[r2SCAN+rVV10] K4Pu3HfTe8 (No. 166): main component Vzz of the EFG tensor at Hf = -1.73 ×10²¹ V/m², (Vxx − Vyy)/Vzz at the Hf site = 0.00, Hf quadrupolar coupling constant CQ (absolute value) = 141 MHz, highest Hf NQR frequency = 30.2 MHz
[r2SCAN meta-GGA] Gd2TcGa6 (No. 225): Re εr at 633 nm wavelength = 10, absorptive part ε2 of the complex permittivity for 633 nm light = 18
[SCAN+rVV10] (110)-oriented KTaN2 surface (No. 122), 4.1 Å thick layer: CBM depth below vacuum = 2.70 eV
[HSE06+SOC] skutterudite IrAs3, hole-type charge carriers: thermopower at 300 K for a doping level of 1e+18 cm⁻³ = 203 uV/K, thermopower at 300 K for a doping level of 1e+19 cm⁻³ = 68 uV/K, thermopower at 300 K for a doping level of 1e+20 cm⁻³ = 23 uV/K
[r2SCAN meta-GGA] CeNiGa (No. 189): spectral reflectance R(λ) at 450 nm = 53 %, spectral reflectance R(λ) at 550 nm = 50 %, spectral reflectance R(λ) at 633 nm = 53 %, spectral reflectance R(λ) at 650 nm = 55 %
[DD-RSH-CAM] ordered Ga0.5Al1.5O3 (No. 148), aluminum interstitial (Al_i): (+/3+) defect level above the top of the valence band = 6.69 eV, (+/3+) defect level below the bottom of the conduction band = 2.02 eV
[r2SCAN meta-GGA] La8Zn (I4/mmm): Re εr at 633 nm wavelength = -20, absorptive part ε2 of the complex permittivity for 633 nm light = 23
[r2SCAN+rVV10] C9H6Br3F6N3O4S2 (P-1): convex hull distance ΔE_hull = 360 meV/atom, cohesion energy = 4.32 eV/atom, calculated density = 2.41 g/cm³